compound & space group & case & theory & remark & result \\
\hline
(110)-oriented Cr$_{3}$Si$_{4}$ surface & I4/mmm, No. 139 & thickness t = 4.3 Å & DFT (LDA) & doubtful: it includes the strain energy of another functional's geometry & surface energy γ 2.12 J m-2 \\
ScAlCl6 & C2 & - & vdW-DF-cx & - & average volume per atom 24.2 A^3/atom \\
SrIr$_{2}$In$_{5}$ & Immm, No. 71 & - & DFT (r2SCAN) & - & width of the hyperbolic frequency range 0.00 eV; average interband ε₂ between 800 and 2500 nm 33 \\
tantalum dioxide & Pbca, No. 61 & T = 600 K & DFT (r2SCAN) & - & a-axis phonon thermal conductivity κ$_{ph}$ 5.0 W m⁻¹ K⁻¹; κ$_{lat}$ (b axis) 4.9 W m⁻¹ K⁻¹; lattice thermal conductivity along the c axis 5.2 W m⁻¹ K⁻¹ \\